When GaAlSc2O6 [R3] is calculated with MACE-MPA-0 (machine-learned potential), the cell volume (hexagonal axes, 30 atoms) is 315.2 Å³. When Cr2TiNbN4 [Cm] is calculated with DFT (PBEsol), the cell volume (Z = 2) is 147.1 Å³ and the volume per atom is 9.192 Å³. We ran DFT (PBEsol) on MgCd4S5 [R3m] and found that its cell volume (hexagonal axes) is 728.0 Å³ and its number of formula units Z is 3. We ran r2SCAN meta-GGA on GaPd2CaSi [P4/nmm] and found that its cell volume (Z = 2) is 180.6 Å³. We ran r²SCAN+U+rVV10 on CoThCl6 [C2/c] and found that its cell volume is 798.7 Å³ and its number of formula units Z is 4. We ran r²SCAN+rVV10 on RbNaTiSe3 [C2/c] and found that its cell volume (24 atoms) is 676.6 Å³. When Np [Im-3m] is calculated with r2SCAN meta-GGA, the cell volume (2 atoms) is 34.28 Å³. We ran r2SCAN meta-GGA on Pb2SeTe [P4/mmm] and found that its cell volume is 129.4 Å³ and its number of formula units Z is 1.